Simulation summary

compound  symmetry  functional  result
B4 Sc1  P4/mbm  SevenNet-0 (machine-learned potential)  volume 9.4 Å³ per atom
Cu1 Mn1 O8 Pu2  Cmmm  r²SCAN  magnetisation 0.65 T; spin polarisation at Fermi level 100 %